Calculated properties

Task: estimate the r²SCAN result for Sr2NiZn6 [P-3m1, No. 164].
Answer: colour CIELAB (L*) 86, colour CIELAB (a*) 2, colour CIELAB (b*) 1 and colour CIELAB (C*) 2